Simulation summary

We ran r²SCAN on Pb2OBrF (space group Cmme) and found that its conduction-band density-of-states effective mass is 0.36 m₀, its electron effective density of states (Nc) at 300 K is 5.4e+18 per cm³, its gap to the next-higher conduction band is 0.61 eV, its hole effective mass is 1.7 m₀, its hole density-of-states effective mass is 2.8 m₀ and its effective density of states for holes at T = 300 K is 1.2e+20 per cm³.
We ran r2SCAN+SOC on CB electrons in trigonal Na2(NH3)2B12H12 (space group P-3m1) and found that its 600 K Seebeck coefficient when doped to 1e+18 carriers per cubic centimeter is -492 uV/K, its 600 K Seebeck coefficient when doped to 1e+19 carriers per cubic centimeter is -296 uV/K and its 600 K Seebeck coefficient when doped to 1e+20 carriers per cubic centimeter is -123 uV/K.
We ran r²SCAN on YScInAl (space group P4mm) and found that its colour parameter L* is 81, its a* coordinate in CIELAB color space is 0.00, its CIELAB b* is 1 and its chroma in the CIE L*a*b* colour space is 1.
We ran r2SCAN+rVV10 on orthorhombic Cs2Li4BiSb (space group Pmm2) and found that its calculated lowest direct energy gap with spin–orbit effects is 0.80 eV.
When trigonal YCu5S4 (space group P-3m1) is calculated with r2SCAN+rVV10, the E_f is -0.67 eV per atom.
When trigonal MgRu2O6 (space group P321) is calculated with r²SCAN (remark: may be too low, without LO-TO splitting), the ω_max is 729 1/cm.
When triclinic C16H22Ce2O14P4 (space group P-1) is calculated with HSE, the calculated lowest direct bandgap is 3.83 eV.
We ran r²SCAN on Na3As (space group Fm-3m) and found that its energy above the ground-state hull is 43 meV atom⁻¹, its energy of cohesion is 2.03 eV per atom and its ρ_calc is 2.70 g/cm³. Experiment gives Na3As (Na3As type, P63/mmc) a density of 2.37 g/cm³ (X-ray density).
When tetragonal MgAs2 (space group I4122) is calculated with GGA-PBEsol, the mean atomic volume is 23.7 A^3/atom.
We ran r²SCAN on orthorhombic Pd5ZnAl2 (space group Pbam) and found that its interband contribution to ε_2 at 0.5 eV is 34, its interband contribution to ε_2 at 0.75 eV is 47, its interband contribution to ε_2 at 1 eV is 54, its interband contribution to ε_2 at 1.25 eV is 44, its interband contribution to ε_2 at 1.5 eV is 35 and its interband contribution to ε_2 at 2 eV is 21.
We ran PET-OMAD-S (machine-learned potential) on Ti5Ge (space group Cmmm) (remark: without LO-TO splitting) and found that its maximum zone-center phonon frequency (no LO-TO splitting) is 265 1/cm.
When orthorhombic LaRuIn4 (space group Cmcm) is calculated with r²SCAN, the resistivity–mean free path product along the worst axis is 32.3 ×10⁻¹⁶ Ω m².
When trigonal InAl2P2Sb (space group P3m1) (+3.6% biaxial strain in the (0001) plane) is calculated with HSE, the calculated E_g (direct) is 0.317 eV.
When monoclinic Rb3K2InI6 (space group C2/m) is calculated with r2SCAN+rVV10, the effective electron mass in the b direction is 0.31 m₀, the m_e* at 3° from c is 0.84 m₀ and the m_e* (3° from a*) is 15 m₀.
We ran r2SCAN+rVV10 on orthorhombic Cu2SiSe2S (space group Cmc21) and found that its mean atomic volume is 19.2 A^3/atom.
When monoclinic B4N2PSb (space group Cm) (-1% biaxial strain in the (100) plane) is calculated with HSE, the near-Fermi-level density of states (DOS, window half-width ≈ 0.2 eV) is 0.079 states/eV per atom.
We ran r2SCAN with HSE06 band edges on a C dopant on an O site in gamma-TaON (site 4i at 0.36 0 0.79) (remark: further charges may be stable) and found that its full width at half maximum of the emission band at 300 K for hole capture at charge -2 is 0.54 eV.
When tetragonal MnFe2PtNi2 (space group P4mm) (+2% biaxial strain in the (001) plane) is calculated with GGA-PBEsol (remark: doubtful), the (001) out-of-plane strain is -2.253 %.
We ran r2SCAN+U on α-PbNi(SeO3)2 and found that its conduction-band density-of-states effective mass is 2.4 m₀, its electron effective density of states (Nc) at 300 K is 9.2e+19 per cm³, its CB1–CB2 separation within the CBM spin channel is 0.14 eV, its hole effective mass is 7.4 m₀, its hole density-of-states effective mass is 11 m₀ and its effective density of states for holes at T = 300 K is 8.8e+20 per cm³.
When Zr2TiNi4Sb4 (space group I-42m) is calculated with HSE06+SOC, the thermoelectric power of the undoped crystal parallel to the a axis at 600 K is 258 uV/K, the thermoelectric power of the undoped crystal parallel to the a axis at 900 K is 112 uV/K, the thermopower S (undoped, c direction, 600 K) is -715 uV/K and the thermopower S (undoped, c direction, 900 K) is -456 uV/K.
We ran r2SCAN+U on triclinic MnAlO3 (space group P-1) (at 300 K) and found that its phonon frequency below which 50% of the heat is carried is 109 1/cm and its phonon frequency below which 90% of the heat is carried is 302 1/cm.
When tetragonal FeRh4Zn2In (space group P4/mmm) is calculated with r²SCAN, the modulus of rigidity is 84.7 GPa, the Young's modulus is 222 GPa, the negative ratio of transverse to axial strain is 0.31, the ρ_calc is 10.5 g/cm³, the inverse volume compressibility is 194 GPa and the universal anisotropy index A^U is 0.55.
We ran r2SCAN+rVV10 on GaSb4Te7 (space group P-3m1) and found that its interband ε_2 averaged over 800–2500 nm is 35.
When orthorhombic MnTaV2O8 (space group Cmmm) is calculated with HSE, the calculated lowest direct bandgap is 2.20 eV and the calculated SOC-corrected band gap is 1.98 eV.